Q: What does SevenNet-l3i5 (machine-learned potential) give for L10 FePd (P4/mmm)?
A: The unit cell volume (2 atoms) is 27.80 Å³.

Q: What does PET-MAD-S 1.6+D3(BJ) (machine-learned potential) give for Au1 F5 Si6 (Cmcm)?
A: The unit cell volume (48 atoms) is 1026 Å³ and the volume per atom is 21.37 Å³.

Task: estimate the r2SCAN meta-GGA result for hexagonal CdTe.
Answer: unit cell volume (Z = 2) 141.1 Å³ and volume per atom 35.28 Å³

Q: What does DFT-LDA give for ZrTiPt2Si2 (R3m)?
A: The unit cell volume (hexagonal axes) is 311.0 Å³ and the number of atoms in the cell is 18.

Task: estimate the PET-OMat-S (machine-learned potential) result for Ag1 Al1 Mo2 Ru4 (R$\bar{3}$m).
Answer: unit cell volume (hexagonal axes, Z = 3) 352.1 Å³

Task: estimate the r²SCAN+rVV10 result for C6 I17 Nd12 (C2/c).
Answer: unit cell volume (140 atoms) 4675 Å³

Q: What does r²SCAN+rVV10 give for Na2HgCl4 (Cmmm)?
A: The unit cell volume is 341.5 Å³ and the number of formula units Z is 2.

Task: estimate the r2SCAN meta-GGA result for Al2 Ge1 O5 (Cmcm).
Answer: unit cell volume (Z = 4) 315.2 Å³

Q: What does r2SCAN meta-GGA give for C1 N1 Ta1 Ti1 (P31m)?
A: The unit cell volume (12 atoms) is 136.7 Å³ and the volume per atom is 11.39 Å³.

Q: What does optB88-vdW give for Mo3 S8 Ta1 (P$\bar{6}$m2)?
A: The unit cell volume is 223.9 Å³ and the number of formula units Z is 1.

Q: What does DFT-LDA give for Cd2 In1 O6 Sb1 (R3)?
A: The unit cell volume (hexagonal axes) is 367.8 Å³ and the number of formula units Z is 3.

Task: estimate the r2SCAN meta-GGA result for Ga3 Ir2 Ti3 (P$\bar{6}$2m).
Answer: unit cell volume 125.8 Å³ and number of atoms in the cell 8